- PaSc3Cd4 (space group No. 229): r²SCAN electron group velocity at the Fermi surface 3.34 10⁵ m/s